compound	symmetry	case	theory	remark	result
baddeleyite-type hafnia	-	(Nb_Hf–S_O) defect complex	r2SCAN	some electrons of Nb_Hf–S_O(-2) may be the host's own; a level of Nb_Hf–S_O may be missing	transition level above valence band (-1/-2) 4.66 eV
Na3Cd2AsO6	C2/m	Li on Cd's site	HSE06	further charges may be stable	transition level above valence band (0/-1) 0.62 eV; transition level below conduction band (0/-1) 2.35 eV
monoclinic Cu₂InGaTe₂Se₂	No. 5	F_Te	r²SCAN+rVV10 with HSE06 band edges	-	transition level above valence band (+1/-1) 0.37 eV; transition level below conduction band (+1/-1) 0.60 eV
orthorhombic CaNb₂O₄ (calcium niobium oxide)	No. 57	F_O, 4d site at (0.49, 0.64, 0.25)	HSE06	further charges may be stable	transition level above valence band (+1/-1) 0.79 eV; transition level below conduction band (+1/-1) 1.28 eV
monoclinic lithium hexatitanate (Li₂Ti₆O₁₃)	No. 12	v_Ti, Wyckoff position 4i (0.23, 0, 0.77)	HSE06	further charges may be stable	transition level above valence band (-1/-4) 2.31 eV; transition level below conduction band (-1/-4) 2.32 eV
ZrCuSiAs-type LaZnAsO	-	C_As	DD-RSH-CAM	further charges may be stable	transition level above valence band (0/-1) 0.50 eV; transition level below conduction band (0/-1) 1.07 eV
monoclinic GeSb₄S₇	No. 11	v_Ge	r²SCAN+rVV10 with HSE06 band edges	-	transition level above valence band (+2/-2) 0.52 eV; transition level below conduction band (+2/-2) 1.11 eV
langasite-type Ca₃Al₃NbSi₂O₁₄	-	La_Ca	HSE06	further charges may be stable	transition level above valence band (+1/0) 4.62 eV; transition level below conduction band (+1/0) 0.97 eV
karrooite (magnesium dititanate)	-	F_O, Wyckoff position 4c at (0, 0.78, 0.25)	r²SCAN with HSE06 band edges	further charges may be stable	transition level above valence band (+1/0) 4.04 eV; transition level below conduction band (+1/0) 0.44 eV
takedaite (calcium orthoborate)	-	Hᵢ	HSE06	-	transition level above valence band (+1/-1) 3.71 eV; transition level below conduction band (+1/-1) 3.04 eV
a-Y₂O₃	-	Bi_Y, mean value for the sites sampled	r2SCAN	the same calculation in HSE06 failed its lab check; a learned potential made the glass	transition level above valence band (+2/+1) 0.85 eV; transition level above valence band (+1/0) 0.56 eV; transition level above valence band (0/-1) 3.23 eV; transition level above valence band (+2/0) 0.70 eV
hexagonal magnesium cyanamide (MgCN₂)	No. 194	Li_Mg	DD-RSH-CAM	further charges may be stable	transition level above valence band (0/-1) 1.20 eV; transition level below conduction band (0/-1) 5.41 eV